{"compound": "In3Ga3P2As4", "space_group": "P3m1", "method": "PET-MAD-S 1.6 (machine-learned potential)", "volume of the conventional unit cell (Z = 1) [Å³]": 296.9}
{"compound": "MoSc2O5", "space_group": "C2/m", "method": "r2SCAN meta-GGA", "volume of the conventional unit cell (Z = 4) [Å³]": 367.7, "volume per atom [Å³]": 11.49}
{"compound": "Ac2AlTiO5N", "space_group": "I4mm", "method": "HSE06 hybrid DFT", "volume of the conventional unit cell (20 atoms) [Å³]": 242.2}
{"compound": "Ga2Ag2LaSr", "space_group": "P-3m1", "method": "HSE06 hybrid DFT", "remark": "doubtful: it relaxed to a cell whose proportions differ from the given one's by over 8%", "volume of the conventional unit cell (6 atoms) [Å³]": 152.4, "volume per atom [Å³]": 25.40}
{"compound": "Ag2Nb", "space_group": "Immm", "method": "HSE06 hybrid DFT", "volume of the conventional unit cell [Å³]": 103.1, "number of atoms in the cell": 6, "volume per atom [Å³]": 17.18}
{"compound": "Sc6Sn2C", "space_group": "Fm-3m", "method": "DFT-LDA", "volume of the conventional unit cell (36 atoms) [Å³]": 692.0}
{"compound": "Al3In3NP5", "space_group": "P3m1", "method": "GFN1-xTB (tight binding)", "volume of the conventional unit cell (12 atoms) [Å³]": 267.9}
{"compound": "SnSb2Te4", "space_group": "R-3m", "method": "optB88-vdW", "volume of the conventional unit cell (hexagonal axes, 21 atoms) [Å³]": 727.6}
{"compound": "MgP2", "space_group": "Pna2_1", "method": "r2SCAN meta-GGA", "volume of the conventional unit cell (12 atoms) [Å³]": 275.7, "volume per atom [Å³]": 22.98}
{"compound": "Ca3BaGe8", "space_group": "R32", "method": "DFT (PBEsol)", "volume of the conventional unit cell (hexagonal axes, 36 atoms) [Å³]": 873.8}
{"compound": "ZnPbIn2Cl6", "space_group": "R-3", "method": "MACE-MPA-0 (machine-learned potential)", "volume of the conventional unit cell (hexagonal axes) [Å³]": 887.0, "number of atoms in the cell": 30}
{"compound": "ZrSeTe", "space_group": "P3m1", "method": "PBE+D3(BJ)", "volume of the conventional unit cell [Å³]": 79.39, "number of atoms in the cell": 3}
{"compound": "RhAuS2", "space_group": "P2/c", "method": "DFT (PBEsol)", "volume of the conventional unit cell [Å³]": 144.0, "number of formula units Z": 2}
{"compound": "Ga2PSb", "space_group": "C2/m", "method": "HSE06 hybrid DFT", "volume of the conventional unit cell (8 atoms) [Å³]": 160.5}
{"compound": "Ir7Ni2CoFe2", "space_group": "Cmm2", "method": "PET-OMat-S (machine-learned potential)", "volume of the conventional unit cell [Å³]": 634.2, "number of atoms in the cell": 48, "volume per atom [Å³]": 13.21}
{"compound": "In3CdBi", "space_group": "P21/m", "method": "SevenNet-l3i5 (machine-learned potential)", "remark": "doubtful: it relaxed to a cell whose proportions differ from the given one's by over 8%", "volume of the conventional unit cell [Å³]": 286.1, "number of formula units Z": 2, "volume per atom [Å³]": 28.61}